Simulation summary

crystal & symmetry & method & unit cell volume [Å³] & number of atoms in the cell \\
\hline
CuHg2AlSe4 & I-42m & DFT-r2SCAN & 405.7 & 16 \\